Cd₂PCl₂ (C2/m) by r2SCAN meta-GGA → volume of the unit cell 488.0 Å³, number of atoms in the cell 20, volume per atom 24.40 Å³
Nb2Ir2In (P4/mbm) by BEEF-vdW → volume of the unit cell (Z = 2) 178.6 Å³
C4H16In2N2S7Sb2 (C2/c) by r2SCAN+rVV10 → volume of the unit cell (132 atoms) 1876 Å³, volume per atom 14.21 Å³
Rb₅AuO₂Te (P4/mmm) by mBEEF → volume of the unit cell (Z = 1) 314.2 Å³
V₂Fe₃Rh₃ (Pmmm) by r2SCAN meta-GGA → volume of the unit cell 104.8 Å³, number of atoms in the cell 8
ScHf2Ta2N4 (R-3m) by r2SCAN meta-GGA → volume of the unit cell (hexagonal axes) 327.5 Å³, number of atoms in the cell 27, volume per atom 12.13 Å³
TiWCAs (P63mc) by PET-MAD-S 1.6 (machine-learned potential) → volume of the unit cell 105.3 Å³, number of formula units Z 2
Y₂InSbO₇ (Ama2) by MACE-MPA-0 (machine-learned potential) → volume of the unit cell (44 atoms) 583.2 Å³